Calculated properties

r²SCAN gives Sm8ZrPd7Sb16 (I-4m2) (remark: 4f moments left out) a total magnetic moment of 0.00 μB per formula unit.
r²SCAN gives silicon mononitride (P63/mmc) a net moment per formula unit of 0.00 μB.